Calculated properties

Q: What does AMSET (on r²SCAN's bands) give for Cu3In2Ga3P2S6 in I-43m (light: 638, lifetime: 1, gap: HSE06, bands: semilocal)?
A: The mobility of electrons in the cell is 730.1 cm²/(V s) and the mobility of holes in the cell is 34.3 cm²/(V s).